PET-OMat-S (machine-learned potential) predicts that WPdSi [F-43m, #216] has a volume of the unit cell of 205.9 Å³ and a number of formula units Z of 4.

PET-MAD-S 1.6 (machine-learned potential) gives Pt3Cu5 [Cmmm, #65] a volume of the unit cell (Z = 2) of 209.9 Å³.